{"formula": "Pt₃Co₃Ti₂", "sg": "P6₃/mmc, No. 194", "xc": "GGA-PBE", "unit cell volume [Å³]": 219.7, "number of atoms in the cell": 16}
{"formula": "La₃GeI₅", "sg": "P1̄, No. 2", "xc": "PET-OMAD-S (machine-learned potential)", "unit cell volume (18 atoms) [Å³]": 698.7}
{"formula": "PtZn₃O₅", "sg": "Pmn2₁, No. 31", "xc": "r²SCAN", "unit cell volume (Z = 2) [Å³]": 203.8}
{"formula": "SnAlIr₂Fe₁₂", "sg": "P2/m, No. 10", "xc": "r²SCAN", "unit cell volume [Å³]": 206.4, "number of formula units Z": 1}
{"formula": "HfCdLi₂S₄", "sg": "Pmn2₁, No. 31", "xc": "HSE", "unit cell volume [Å³]": 370.2, "number of formula units Z": 2, "volume per atom [Å³]": 23.14}
{"formula": "AlZrSb", "sg": "P4/nmm, No. 129", "xc": "r²SCAN", "unit cell volume (Z = 2) [Å³]": 132.5}
{"formula": "FeCoB2", "sg": "Pmc21", "xc": "GGA-PBE", "unit cell volume (Z = 2) [Å³]": 62.80}
{"formula": "CrFePt2", "sg": "Pmma", "xc": "PET-OMat-S (machine-learned potential)", "unit cell volume [Å³]": 106.5, "number of formula units Z": 2, "volume per atom [Å³]": 13.32}
{"formula": "NiAs-type AlAs", "sg": "P63/mmc", "xc": "PBEsol+D3(BJ)", "unit cell volume (Z = 2) [Å³]": 69.72}
{"formula": "Cs₃IBr₂", "sg": "P6̄m2, No. 187", "xc": "r²SCAN", "unit cell volume (6 atoms) [Å³]": 311.7}
{"formula": "VO", "sg": "Cmc21", "xc": "r²SCAN+U+rVV10", "unit cell volume [Å³]": 637.4, "number of formula units Z": 32}
{"formula": "GaBa", "sg": "R3̄m, No. 166", "xc": "vdW-DF-cx", "unit cell volume (hexagonal axes) [Å³]": 448.3, "number of formula units Z": 6}
{"formula": "Ti₃SrBa₂O₉", "sg": "Cm, No. 8", "xc": "rigid-ion Morse (force field)", "remark": "doubtful", "unit cell volume [Å³]": 377.2, "number of atoms in the cell": 30, "volume per atom [Å³]": 12.57}
{"formula": "Sn₄PbTe₅", "sg": "I4/m, No. 87", "xc": "PET-OMat-S (machine-learned potential)", "unit cell volume [Å³]": 668.2, "number of atoms in the cell": 20, "volume per atom [Å³]": 33.41}
{"formula": "zincblende gallium(III) arsenide", "sg": "F4̄3m, No. 216", "xc": "GGA-PBEsol", "unit cell volume (8 atoms) [Å³]": 181.7, "volume per atom [Å³]": 22.71}
{"formula": "Y₅Gd", "sg": "Pm, No. 6", "xc": "SevenNet-0 (machine-learned potential)", "unit cell volume (Z = 1) [Å³]": 195.8}
{"formula": "rocksalt lanthanum phosphide", "sg": "Fm3̄m, No. 225", "xc": "PET-OMat-S (machine-learned potential)", "unit cell volume (Z = 4) [Å³]": 221.7}
{"formula": "BaSrSn2F12", "sg": "R-3m", "xc": "mBEEF", "unit cell volume (hexagonal axes) [Å³]": 713.8, "number of formula units Z": 3}
{"formula": "InBP₂", "sg": "P3m1, No. 156", "xc": "SOGGA11", "unit cell volume [Å³]": 143.3, "number of atoms in the cell": 8, "volume per atom [Å³]": 17.91}
{"formula": "Sr2Ca2Cu(PO4)3", "sg": "I-4", "xc": "r²SCAN", "unit cell volume [Å³]": 1098, "number of atoms in the cell": 80}
{"formula": "ZrMoV₂N₄", "sg": "P6̄m2, No. 187", "xc": "HSE", "unit cell volume [Å³]": 77.52, "number of atoms in the cell": 8, "volume per atom [Å³]": 9.690}
{"formula": "BiSnO₄", "sg": "I4̄m2, No. 119", "xc": "MACE-MPA-0 (machine-learned potential)", "unit cell volume [Å³]": 191.7, "number of atoms in the cell": 12}
{"formula": "Ag₅LaBa₂S₆", "sg": "C2/m, No. 12", "xc": "GGA-PBEsol", "unit cell volume (28 atoms) [Å³]": 640.4}
{"formula": "Bi₆CaS₄", "sg": "R3̄m, No. 166", "xc": "r²SCAN", "unit cell volume (hexagonal axes) [Å³]": 1029, "number of atoms in the cell": 33}